LaPt4Sn2 in #140
functional: r2SCAN
n(La 5d) per atom summed over filled states: 2.0
EF-referenced center of mass of the occupied La 5d partial DOS: -3.09 eV
n(La 4f) per atom summed over filled states: 0.2
EF-referenced center of mass of the occupied La 4f partial DOS: -2.34 eV
n(Pt 5d) per atom summed over filled states: 9.0
EF-referenced center of mass of the occupied Pt 5d partial DOS: -3.45 eV

Y5Ni2As in I4/mcm
functional: r2SCAN
density of electronic states at εF: 0.78 per eV per atom

Er2Ti2O7 in #227
functional: r2SCAN
remark: without LO-TO splitting
maximum zone-center phonon frequency (no LO-TO splitting): 797 1/cm

Cs2RbSrBr5 in #71
functional: r²SCAN+rVV10
enthalpy of formation: -2.09 eV atom⁻¹

B20 RhGe in P213
functional: r²SCAN with spin–orbit coupling
remark: The undoped crystal's own electrons and holes change the coefficient by 10 μV/K or more up to 10²¹ per cm³ at 300 K, up to 10²¹ at 600 K and up to 10²¹ at 900 K, and the second set's often at heavier doping and lower temperature too. Those values hang on the overlap, and on giving electrons and holes the same relaxation time. HSE06 gives these bands no gap
undoped Seebeck coefficient at 300 K: 19 uV/K
undoped Seebeck coefficient at 600 K: 29 uV/K
undoped Seebeck coefficient at 900 K: 19 uV/K

CsTbZnSe3 in Cmcm, Cs on Tb's site
functional: r²SCAN+rVV10 with HSE06 band edges
remark: further charges may be stable
ZPL of the conduction-band-to-defect transition (initial charge state -1): 1.78 eV
relaxation energy for electron capture in charge state -1: 0.62 eV
mean phonon energy ħω for electron capture at q = -1: 16 meV
lower bound on the HR factor for electron capture at charge -1: 38.4
classical electron capture barrier for charge state -1: 0.55 eV
emission peak energy for radiative electron capture in charge state -1: 1.16 eV

LiBaAs in #187
functional: r²SCAN+rVV10 shifted to the HSE06 gap
calculated blueshift of the absorption onset from the bandgap: 0.02 eV
photon energy at which the direct absorption coefficient reaches 10 μm⁻¹: 2.17 eV
direct optical absorption coefficient α at λ = 589 nm: 5.9 per μm
η_max of an ideal 0.5 μm thick solar cell (direct transitions only): 31.8 %

Pa2Fe3Co in P63/mmc
functional: r2SCAN
net spin moment: 0.98 Bohr magnetons per atom

Sc2Ge(112) slab in #62
functional: r2SCAN
vacuum work function: 3.58 eV

Ba2ZnBi2 in #72
functional: r²SCAN+rVV10
mean force-constant self-term for Ba: 52 N/m
mean force-constant self-term for Zn: 64 N/m
mean force-constant self-term for Bi: 68 N/m

monoclinic double perovskite Sr2InNbO6, V_Sr center
functional: HSE06
Ec − ε(2+/1+): 4.44 eV

La2BiO2 in I4/mmm
functional: r2SCAN
interband ε2 at 0.5 eV: 1.2
interband ε2 at 0.75 eV: 0.33
interband ε2 at 1 eV: 0.13
interband ε2 at 1.25 eV: 0.11
interband ε2 at 1.5 eV: 0.14
interband ε2 at 2 eV: 0.11